Simulation summary

Crystal  Symmetry  Case  Theory  Remark  Result
Hf6Nb2Mn11  P-6m2, #187  -  r2SCAN+DMFT at 600 K with a fixed double counting  -  magnetic-ion contribution to the states at the poorer edge of the DMFT gap (0 if there is no gap or a wide band sets it) 0.00 %
Ru2AgCu3  Amm2  (010) surface, 6.3 Å film  PBEsol  -  mean nearest-neighbour distance 2.420 Å; slab thickness between the outermost nuclei 5.455 Å; minimum nearest-neighbour distance 2.258 Å
Ni2Rh2IrPt2  C2/m, #12  -  r2SCAN  -  ħω_p 4.41 eV; RMS Fermi velocity 2.85 ×10⁵ m/s; ρ_0λ product 8.25 ×10⁻¹⁶ Ω m²; ω_p,min 3.84 eV; maximum plasma energy ħω_p 4.71 eV; resistivity × MFP along the best axis 7.24 ×10⁻¹⁶ Ω m²
BaZnAs2  Cmcm, #63  -  r2SCAN+rVV10  -  Zn quadrupolar coupling constant C_Q (absolute value) 0.947 MHz; highest-frequency Zn NQR line 0.260 MHz
BaScTe3  C2/m, #12  -  r2SCAN+SOC  -  valence-band spin splitting 0.00 meV; valence-band spin-splitting constant 0.00 eV Å; spin splitting of the conduction band 0.00 meV; spin-splitting coefficient α_CB 0.00 eV Å
LaAlTe2  Pm, #6  -3.6% uniaxial strain along [001]  PBEsol  -  lowest optical phonon frequency at Γ (imaginary shown as negative) 76.13 cm-1
VMo4Si3  I4/mcm  -  SevenNet-l3i5 (machine-learned potential)  -  volume 14.1 Å³/atom
LuSc3S4F4  I4mm  +0.75% biaxial strain in the (110) plane  r2SCAN  -  lowest optical phonon frequency at Γ (imaginary shown as negative) 88.47 cm-1
Ca2CoHfO6  P2_1/c, #14  -  HSE06  -  magnitude of the largest Co magnetic moment within atomic spheres 0.99 μB
NaPd2Te3  R3m, #160  -  r2SCAN with the coupling to phonons  -  r2SCAN Sommerfeld coefficient 13.75 mJ/(mol K²)
BaFe(AsO4)2  C2/m, #12  -  r2SCAN+U  -  volume 14.2 Å³/atom
CoOs(NH3)6(SCN)6  P-1, #2  -  r2SCAN+rVV10  -  magnetization M 0.02 μ_B/atom
C10H10CuN4O6  P21/c  -  r2SCAN+rVV10  -  formation energy -0.38 eV atom⁻¹
Ca2SnO4  Pbam, #55  -  r2SCAN  -  orientationally averaged static dielectric constant ε(0) 11.6; average polar phonon energy 67 meV; average phonon energy ⟨ħω⟩ 41 meV
TaSSe  -  sheet, +2% uniaxial strain along a shortest lattice vector  PBEsol  doubtful  work function Φ 5.78 eV
Cs2HfF4Br2  C2/m  -  WC  doubtful  hole effective mass (harmonic mean over directions) 4.037 mₑ